Computed values

With DFT (LDA), we obtain for SiGe5N8 (Pm) a volume of the conventional unit cell of 167.5 Å³ and a number of formula units Z of 1.

Calculations on Li4Cr5O11 (C2/m) with DFT (r2SCAN) yield a volume of the conventional unit cell of 367.2 Å³, a number of atoms in the cell of 40 and a volume per atom of 9.180 Å³.

Calculations on HfFeSn (Cmcm) with DFT (r2SCAN) yield a volume of the conventional unit cell (Z = 4) of 215.3 Å³.

With PET-OMat-S (machine-learned potential), we obtain for Mo8N5 (Cmmm) a volume of the conventional unit cell of 302.6 Å³ and a number of formula units Z of 2.

Calculations on AgAu3InGa (P2_1/m) with DFT (r2SCAN) yield a volume of the conventional unit cell of 218.9 Å³, a number of atoms in the cell of 12 and a volume per atom of 18.24 Å³.

With r2SCAN+D3(BJ)-ATM, we obtain for Ba3In2O4S2 (I4/mmm) a volume of the conventional unit cell (22 atoms) of 437.9 Å³ and a volume per atom of 19.91 Å³.

Calculations on HgAuTeF (P2_1/m) with DFT (r2SCAN) yield a volume of the conventional unit cell (8 atoms) of 202.3 Å³.

Calculations on In2HfN2 (R-3m) with r2SCAN+D3(BJ) yield a volume of the conventional unit cell (hexagonal axes, Z = 3) of 260.0 Å³.

With hybrid DFT (HSE06), we obtain for SrAuO2 (R-3m) a volume of the conventional unit cell (hexagonal axes) of 240.5 Å³, a number of atoms in the cell of 12 and a volume per atom of 20.04 Å³.

With r2SCAN+U, we obtain for CrVMo2O6 (R3) a volume of the conventional unit cell (hexagonal axes) of 655.2 Å³ and a number of atoms in the cell of 60.

Calculations on CaLi2AlS4 (I-42m) with DFT (r2SCAN) yield a volume of the conventional unit cell of 313.8 Å³ and a number of atoms in the cell of 16.

Calculations on CdZnO2 (P3m1) with MACE-MPA-0+D3(BJ) (machine-learned potential) yield a volume of the conventional unit cell of 56.98 Å³, a number of formula units Z of 1 and a volume per atom of 14.24 Å³.

Calculations on MgGa2TeSe3 (P1) with DFT (r2SCAN) yield a volume of the conventional unit cell (Z = 1) of 191.6 Å³.

Calculations on CaGe2 (I41/amd) with DFT (PBEsol) yield a volume of the conventional unit cell of 274.6 Å³ and a number of formula units Z of 4.

Calculations on SrICl (Pnma) with r2SCAN+rVV10 yield a volume of the conventional unit cell (12 atoms) of 366.7 Å³.

Calculations on CuGe3SSe3 (R3m) with DFT (PBE) yield a volume of the conventional unit cell (hexagonal axes, Z = 3) of 491.6 Å³ and a volume per atom of 20.48 Å³.

Calculations on pyrochlore Ca2Ru2O7 with DFT (r2SCAN) yield a volume of the conventional unit cell of 1060 Å³ and a number of formula units Z of 8.

Calculations on ZnMoF6 (R-3) with HISS yield a volume of the conventional unit cell (hexagonal axes) of 345.2 Å³ and a number of atoms in the cell of 24.

With DFT (r2SCAN), we obtain for CaLaON (Pmma) a volume of the conventional unit cell (Z = 2) of 153.1 Å³.

Calculations on zinc-blende GaSb (F-43m) with DFT (PBEsol) yield a volume of the conventional unit cell (Z = 4) of 228.4 Å³.

Calculations on LuZnGa5 (P4/mmm) with r2SCAN+SOC yield a volume of the conventional unit cell of 127.8 Å³ and a number of formula units Z of 1.

Calculations on Dy5Tl4 (P6_3/mcm) with DFT (PBE) yield a volume of the conventional unit cell (Z = 2) of 506.2 Å³.

Calculations on orthorhombic Cu2GeSe3 (Imm2) with PET-MAD-S 1.6 (machine-learned potential) yield a volume of the conventional unit cell of 259.4 Å³ and a number of atoms in the cell of 12.

With DFT (r2SCAN), we obtain for VMnAs2 (Pmc2_1) a volume of the conventional unit cell of 132.1 Å³, a number of formula units Z of 2 and a volume per atom of 16.51 Å³.